We ran r²SCAN on Dy3Ni6Al2 in Im-3m and found that its superconducting temperature at other mu star without 4f moments (0.10) is 0.19 K and its superconducting temperature at other mu star without 4f moments (0.16) is 0.00 K.